r2SCAN+rVV10 predicts that AsTeTh (P4/nmm, no. 129) has a ΔE$_f$ of -1.37 eV per atom. optB86b-vdW predicts that F$_{12}$S$_2$Si (R-3, no. 148) has a ΔE$_f$ of -2.22 eV per atom. r2SCAN predicts that Au$_4$Cs$_5$I$_2$Rb (C2/m, no. 12) has a ΔE$_f$ of -0.82 eV per atom. LAK gives SeSi$_2$TeZr$_2$ (P4mm, no. 99) (remark: doubtful: it includes the strain energy of another functional's geometry) a ΔE$_f$ of -0.91 eV per atom. BEEF-vdW gives Pd2Sn3 (P-3m1) a ΔE$_f$ of -0.31 eV per atom. r2SCAN predicts that INpO$_8$P$_2$ (P-1, no. 2) has a ΔE$_f$ of -2.31 eV per atom. PBEsol gives Ga$_2$SeTe$_2$ (Imm2, no. 44) a ΔE$_f$ of -0.35 eV per atom. r2SCAN predicts that TiMn2O6 (P-31m) (remark: not the ground state) has a ΔE$_f$ of -2.45 eV per atom. r2SCAN+rVV10 gives Br$_6$CaKY (P-31c, no. 163) a ΔE$_f$ of -2.17 eV per atom. r2SCAN predicts that AgInO$_8$Se$_2$ (R-3, no. 148) has a ΔE$_f$ of -0.86 eV per atom. r2SCAN gives Ca$_2$Si$_3$ (Cmcm, no. 63) a ΔE$_f$ of -0.46 eV per atom. r2SCAN gives BGeLa$_2$Pd$_6$ (R-3m, no. 166) a ΔE$_f$ of -0.76 eV per atom. r2SCAN+rVV10 predicts that Zn(NO$_3$)$_2$·2H$_2$O (P2$_1$/c, no. 14) has a ΔE$_f$ of -0.83 eV per atom. As measured, it has a formation enthalpy of -265.36 kcal/mol for Zn(NO3)2(H2O)2 (298.15 K). r2SCAN predicts that SrGaF5 (I4/m) has a ΔE$_f$ of -3.49 eV per atom. r2SCAN+rVV10 predicts that LaSe$_8$Y$_6$ (Fm-3m, no. 225) has a ΔE$_f$ of -2.12 eV per atom. r2SCAN gives Au$_2$Se$_4$SnSr (I222, no. 23) a ΔE$_f$ of -0.77 eV per atom.